Na3AmBr6 (space group R3) by r2SCAN+rVV10 → volume of the conventional unit cell (hexagonal axes, 30 atoms) 920.4 Å³
Ba8Bi3C6H6Te3I4F15 (space group P3, no. 143) by rev-vdW-DF2 → unit cell volume (Z = 1) 936.4 Å³
Sc2Y2GaP5 (space group R-3m) by PET-OMAD-S (machine-learned potential) → volume of the conventional unit cell (hexagonal axes) 582.7 Å³, number of atoms in the cell 30
Cu4Ag3Co (space group P2/m, no. 10) by r2SCAN meta-GGA → unit cell volume (Z = 1) 110.4 Å³, volume per atom 13.80 Å³
MgLi2S2 (space group P3m1, no. 156) by HSE06 hybrid DFT → cell volume V 88.10 Å³, number of atoms in the cell 5
In2Cu3Au (space group Amm2, no. 38) by r2SCAN+SOC → conventional cell volume (12 atoms) 189.8 Å³, volume per atom 15.81 Å³
BC8 Sn by r2SCAN meta-GGA → unit cell volume (16 atoms) 515.4 Å³
Ag4Pd3Sr2 (space group Fmmm, no. 69) by r2SCAN meta-GGA → volume of the unit cell 734.4 Å³, number of formula units Z 4